Q: What does DFT (r2SCAN) give for MnP-type NiSi in Pnma (temperature: 1680, phases: melt)?
A: The density of the melt at 1680 K, by ab initio dynamics is 5.36 g/cm³, the mean diffusion coefficient of the melt's atoms at 1680 K, by ab initio dynamics is 3.6 10⁻⁵ cm²/s and the density of states at the Fermi level of the melt at 1680 K, by ab initio dynamics is 0.44 per eV and atom.